Calculated properties

1. Eu2BN2Br [R-3m, #166]: PBEsol+U frequency ω of the strongest infrared-active mode 1728 1/cm, integrated intensity of the strongest infrared absorption band 2090 km/mol, total IR intensity 3569 km/mol, maximum polar-mode LO frequency ωLO 1783 1/cm
2. AsP5 [Cm, #8]: r2SCAN+rVV10 and r2SCAN frequency ω of the strongest infrared-active mode 325 1/cm, integrated intensity of the strongest infrared absorption band 41.6 km/mol, total IR intensity 100 km/mol, maximum polar-mode LO frequency ωLO 479 1/cm
3. U3O8(OH)2 [P-1, #2]: r²SCAN frequency ω of the strongest infrared-active mode 3560 1/cm, integrated intensity of the strongest infrared absorption band 2733 km/mol, total IR intensity 16053 km/mol, maximum polar-mode LO frequency ωLO 3583 1/cm
4. Al(IO3)3 [P63]: r²SCAN frequency ω of the strongest infrared-active mode 720 1/cm, integrated intensity of the strongest infrared absorption band 2216 km/mol, total IR intensity 8331 km/mol, maximum polar-mode LO frequency ωLO 843 1/cm
5. CuS2O6F2 [P-1]: r2SCAN+rVV10 and HSE06 frequency ω of the strongest infrared-active mode 1170 1/cm, integrated intensity of the strongest infrared absorption band 2192 km/mol, total IR intensity 5760 km/mol, maximum polar-mode LO frequency ωLO 1371 1/cm
6. Ag5PS4Cl2 [Amm2, #38]: r²SCAN frequency ω of the strongest infrared-active mode 480 1/cm, integrated intensity of the strongest infrared absorption band 768 km/mol, total IR intensity 2439 km/mol, maximum polar-mode LO frequency ωLO 525 1/cm
7. Ba2BiFeO6 [Fm-3m, #225]: r2SCAN+U and HSE06 frequency ω of the strongest infrared-active mode 220 1/cm, integrated intensity of the strongest infrared absorption band 6100 km/mol, total IR intensity 10426 km/mol, maximum polar-mode LO frequency ωLO 620 1/cm
8. Na2HPO4·H2O [P-1, #2]: r²SCAN frequency ω of the strongest infrared-active mode 3052 1/cm, integrated intensity of the strongest infrared absorption band 2281 km/mol, total IR intensity 8320 km/mol, maximum polar-mode LO frequency ωLO 3518 1/cm
9. YAgSn2Se4 [P2/m]: r2SCAN+rVV10 and r2SCAN frequency ω of the strongest infrared-active mode 119 1/cm, integrated intensity of the strongest infrared absorption band 644 km/mol, total IR intensity 3731 km/mol, maximum polar-mode LO frequency ωLO 201 1/cm
10. NaSi [C2/c, #15]: r²SCAN frequency ω of the strongest infrared-active mode 205 1/cm, integrated intensity of the strongest infrared absorption band 62.1 km/mol, total IR intensity 381 km/mol, maximum polar-mode LO frequency ωLO 504 1/cm
11. Cu6ZrWS8 [F-43m, #216]: r²SCAN frequency ω of the strongest infrared-active mode 415 1/cm, integrated intensity of the strongest infrared absorption band 740 km/mol, total IR intensity 1024 km/mol, maximum polar-mode LO frequency ωLO 431 1/cm
12. LaBiO4 [I41/a]: r²SCAN frequency ω of the strongest infrared-active mode 567 1/cm, integrated intensity of the strongest infrared absorption band 1513 km/mol, total IR intensity 4660 km/mol, maximum polar-mode LO frequency ωLO 656 1/cm
13. Ni2Pt3O8 [C2/m, #12]: r2SCAN+U and HSE06 frequency ω of the strongest infrared-active mode 567 1/cm, integrated intensity of the strongest infrared absorption band 1039 km/mol, total IR intensity 5818 km/mol, maximum polar-mode LO frequency ωLO 698 1/cm
14. In2AlN3 [Cmc21]: r²SCAN frequency ω of the strongest infrared-active mode 482 1/cm, integrated intensity of the strongest infrared absorption band 1196 km/mol, total IR intensity 5963 km/mol, maximum polar-mode LO frequency ωLO 753 1/cm
15. CaTi4(PO4)6 [R-3]: r²SCAN frequency ω of the strongest infrared-active mode 963 1/cm, integrated intensity of the strongest infrared absorption band 9979 km/mol, total IR intensity 54687 km/mol, maximum polar-mode LO frequency ωLO 1239 1/cm
16. CuMgRhF6 [P42nm]: r²SCAN frequency ω of the strongest infrared-active mode 456 1/cm, integrated intensity of the strongest infrared absorption band 932 km/mol, total IR intensity 3209 km/mol, maximum polar-mode LO frequency ωLO 521 1/cm
17. Al4SnO7 [Pmn2_1, #31]: r²SCAN frequency ω of the strongest infrared-active mode 714 1/cm, integrated intensity of the strongest infrared absorption band 1458 km/mol, total IR intensity 8245 km/mol, maximum polar-mode LO frequency ωLO 1013 1/cm
18. HfTiO4 [I41md]: r²SCAN frequency ω of the strongest infrared-active mode 209 1/cm, integrated intensity of the strongest infrared absorption band 3284 km/mol, total IR intensity 10885 km/mol, maximum polar-mode LO frequency ωLO 759 1/cm
19. WMoSeS3 [P-6m2, #187]: r2SCAN+rVV10 and r2SCAN frequency ω of the strongest infrared-active mode 295 1/cm, integrated intensity of the strongest infrared absorption band 49.3 km/mol, total IR intensity 82.6 km/mol, maximum polar-mode LO frequency ωLO 468 1/cm
20. Sm2O2(CN2) [P-3m1]: r²SCAN frequency ω of the strongest infrared-active mode 2117 1/cm, integrated intensity of the strongest infrared absorption band 3961 km/mol, total IR intensity 7885 km/mol, maximum polar-mode LO frequency ωLO 2214 1/cm
21. HoAgTe2 [P-42_1m, #113]: r2SCAN+rVV10 and r2SCAN frequency ω of the strongest infrared-active mode 144 1/cm, integrated intensity of the strongest infrared absorption band 249 km/mol, total IR intensity 720 km/mol, maximum polar-mode LO frequency ωLO 169 1/cm
22. MgP4 [P2_1/c, #14]: r²SCAN frequency ω of the strongest infrared-active mode 349 1/cm, integrated intensity of the strongest infrared absorption band 181 km/mol, total IR intensity 1014 km/mol, maximum polar-mode LO frequency ωLO 473 1/cm
23. SrLaAgSeS2 [Cmcm, #63]: r2SCAN+rVV10 and r2SCAN frequency ω of the strongest infrared-active mode 161 1/cm, integrated intensity of the strongest infrared absorption band 468 km/mol, total IR intensity 1872 km/mol, maximum polar-mode LO frequency ωLO 275 1/cm
24. Cu4MnSi2S7 [C2, #5]: r2SCAN and PBEsol+U frequency ω of the strongest infrared-active mode 525 1/cm, integrated intensity of the strongest infrared absorption band 1053 km/mol, total IR intensity 4225 km/mol, maximum polar-mode LO frequency ωLO 551 1/cm
25. Sr2PN3 [Cmce, #64]: r²SCAN frequency ω of the strongest infrared-active mode 482 1/cm, integrated intensity of the strongest infrared absorption band 1303 km/mol, total IR intensity 7347 km/mol, maximum polar-mode LO frequency ωLO 1015 1/cm
26. SrBiO2I [Cmcm, #63]: r²SCAN frequency ω of the strongest infrared-active mode 291 1/cm, integrated intensity of the strongest infrared absorption band 1449 km/mol, total IR intensity 3000 km/mol, maximum polar-mode LO frequency ωLO 563 1/cm